Computed values

Task: estimate the r2SCAN+rVV10, against HSE06's band edges result for a B dopant on a C site in monoclinic PtCOI2 (space group C2/c).
Answer: depth of the defect's deepest level from the nearer band edge 0.92 eV and acceptor transition level of the dopant relative to the valence-band maximum 0.92 eV